When Sr$_{4}$ZnGa$_{2}$ (I4/mmm, no. 139) is calculated with r²SCAN, the energy above the convex hull is 86 meV/atom, the cohesion energy is 2.31 eV/atom, the DOS at E$_{F}$ is 0.57 per eV per atom, the bare electronic specific heat coefficient γ is 9.45 mJ/(mol K²) and the D$_{calc}$ is 3.94 g/cm³.

We ran r²SCAN on Ta6CoSn2 (P-62m) and found that its energy above the convex hull is 104 meV/atom, its cohesion energy is 6.59 eV/atom, its DOS at E$_{F}$ is 0.48 per eV per atom, its bare electronic specific heat coefficient γ is 10.26 mJ/(mol K²), its D$_{calc}$ is 14.2 g/cm³ and its energy of formation including the spin-orbit interaction is -0.051 eV/atom.